First-principles data

Hf₃GeO₈ (space group P4̄3m) / SOGGA11 / volume per atom 11 Å^3/atom
CuTi₁₀Sb₅ (space group I422) / r2SCAN / Bader volume averaged over Ti sites 12.8 Å³ / Bader volume averaged over Cu sites 18.5 Å³ / Bader volume averaged over Sb sites 28.0 Å³
Pd₉LaCa₂ (space group R3̄m) / r2SCAN / volume per atom 19 Å^3/atom
Ni₇ZnAg₂Ca₂ (space group Pm) / HSE06 / volume per atom 14 Å^3/atom